At the PBEsol+DMFT at 600 K with a fixed double counting level, cubic VMnCoGa in F-43m (double counting: fixed, bands: pbesol, kelvin: 600) shows a magnetic-ion share of the DMFT DOS at the gap edge where that share is smaller (0 if gapless or if a wide band sets the gap) of 0.00 %.
According to r²SCAN shifted to the HSE06 gap, tetragonal LiBa2AgO4 in P4/mmm has a computed onset energy in excess of the band gap Eg of 0.64 eV, an absorption threshold for vertical transitions at α = 10 μm⁻¹ of 3.17 eV, a direct absorption coefficient at 589 nm of 0.00 per μm and an ideal solar cell efficiency η (thickness L = 0.5 μm, direct absorption) of 6.4 %.
Measurements on Ge2Se3 (amorphous) find an optical gap of 1.8 eV. According to HSE06, orthorhombic Ge2Se3 in Cmcm has a computed electronic band gap of 1.53 eV.
At the r²SCAN level, a (11-20) slab of rhombohedral AuInO2 in R-3m (outermost layer AuInO2, subsurface AuInO2) shows an E_surf of 1.04 J/m2.
At the r²SCAN level, orthorhombic RbFeU2S4 in Cmcm shows a μ_0M_s of 0.18 T and a spin polarization P at the Fermi energy of 94 %.
At the r²SCAN+rVV10 shifted to the HSE06 gap level, trigonal IrSF in P3m1 shows a refractive index at 589 nm (E ⊥ c) of 3.41 and a refractive index n in the crystallographic c direction at λ = 589 nm of 2.40.
At the M06 level, monoclinic Ag3HfCl7 in Cm shows a computed min. direct gap of 4.885 eV.
At the HSEsol level, orthorhombic Ti3N in Cmmm shows a density of states within about 0.2 eV of the Fermi energy of 0.381 states/eV per atom and a mean magnitude of the group velocity on the Fermi surface of 4.138 10⁵ m/s.
According to r²SCAN, monoclinic Sr2ZnI6 in Pc has a computed smallest direct gap of 2.80 eV.
According to r²SCAN, hexagonal Sc3RuPt2Ga3 in P-62m has a computed band gap including spin-orbit coupling of 0.00 eV.
According to r²SCAN, trigonal PbAlIrO6 in P-31c has a lead electric field gradient (Vzz) of -7.31 ×10²¹ V/m², an asymmetry parameter of the electric field gradient at Pb of 0.00, an aluminum electric field gradient (Vzz) of 0.40 ×10²¹ V/m², an asymmetry parameter of the electric field gradient at Al of 0.00, an absolute value of the nuclear quadrupole coupling constant of aluminum of 1.41 MHz and a highest-frequency Al NQR line of 0.423 MHz.
According to r²SCAN+rVV10 shifted to the HSE06 gap, KLaI4 in P2/m has a n∞ of 1.93, an electronic dielectric constant of 3.71, a RI at 589 nm of 2.00, a Δn(λ → ∞) of 0.087, an optical birefringence at 589 nm of 0.110 and an Abbe number Vd of 16.
According to mTASK, tetragonal Mg4HgO5 in I4/m has an electron effective mass m* of 0.38 m0.
At the r²SCAN+rVV10 with HSE06 band edges level, v_{Sr} in monoclinic Sr2Ge2Se5 in P2_1/c (4e position (0.01, 0.16, 0.47), grown under conditions most conducive to this defect) (remark: further charges may be stable) shows an energy of formation for net charge +2 with the electron chemical potential at the VBM of 2.73 eV, an energy of formation for net charge 0 with the electron chemical potential at the VBM of 2.40 eV and an energy of formation for net charge -2 with the electron chemical potential at the VBM of 3.29 eV.
According to r²SCAN, a (001) slab of tetragonal Al2S3 (dialuminum trisulfide) in I4_1/amd has a valence band maximum below the vacuum level of 5.96 eV.
According to r²SCAN, tetragonal KCu2Se2 in I4/mmm has a K0 of 38 GPa.
At the r²SCAN+rVV10 level, orthorhombic CaTiO3(001) covered by monoclinic La2Si2O7(011) shows an interface separation energy of 0.999 J/m2, a minimum distance across the interface d_min of 2.05 Å and an interfacial dipole shift of -2.14 eV.
According to AM05+SOC, trigonal Fe2Co3Ge in P-3m1 has a density of states within about 0.2 eV of the Fermi energy of 0.892 states/eV per atom, a largest local magnetic moment (spin contribution) of 2.722 μ_B and a max. abs. orbital moment on a single atom of 0.063 μ_B.
At the r²SCAN+rVV10 level, melt-quenched amorphous Si0.74B0.07C0.1N0.09 (2.429 g/cm3) (remark: a learned potential made the glass) shows a Young's modulus E of 140 GPa, an average bond length of 2.156 Å, a per-atom formation energy of 0.108 eV per atom and a pressure of -2.6 GPa.
At the r²SCAN level, Ta2FeCoPt4 in Cmmm (remark: without LO-TO splitting) shows a highest-frequency Γ mode without LO–TO splitting of 243 1/cm.
At the r²SCAN with HSE06 band edges level, Li_{Sr} in tetragonal Sr3O(CO4) in I4/mcm (Wyck. 8h, x/a = 0.18, y/b = 0.68, z/c = 0, allowed chemical potentials that minimize the defect's E_f) shows a formation energy (EF = Eg/2) of -0.71 eV.
According to r²SCANh, tetragonal BeZnP4 in P4_1 (remark: without LO-TO splitting) has a highest-frequency Γ mode without LO–TO splitting of 594 1/cm.
At the r²SCAN+rVV10 with HSE06 band edges level, Mg_{Y} in monoclinic YBiSe3 in P2_1/m shows a (0/−) thermodynamic transition level above the valence band edge of 0.01 eV and a (0/−) thermodynamic transition level below the conduction band edge of 1.90 eV.
According to HSE06, tetragonal CaMn(SeO4)2 in I-4m2 has a computed electronic band gap of 4.95 eV.